DFT results

With PBEsol, we obtain for monoclinic Mn₃Fe₄Co in P2/m (remark: another spin order may be lower) a total spin moment of 13.32 μB/formula unit.

Calculations on Ti5CN4 in R-3m with r²SCAN yield a total spin moment of 0.00 μB/formula unit.